Si₅C₃ in I-42m, +3% [001] uniaxial strain / PBEsol on HSE06 bands + spin-orbit coupling / longitudinal electron mobility (parallel to stress, 300 K): 4058 cm² V⁻¹ s⁻¹